Calculated properties

crystal & symmetry & method & unscreened Drude ħω_p [eV] & lowest bare plasma energy over all polarisations [eV] & lowest bulk plasmon energy [eV] & localized surface plasmon resonance quality factor −ε$_1$/ε$_2$ at 633 nm & fraction of incident sunlight absorbed by an opaque specimen [%] & luminous transmittance T$_{lum}$ for a 10 nm thin film [%] \\
\hline
Ga-Sn compound Ga$_2$Sn & P6$_3$/mmc & r²SCAN & 9.78 & 9.26 & 13.46 & 3.5 & 7 & 9 \\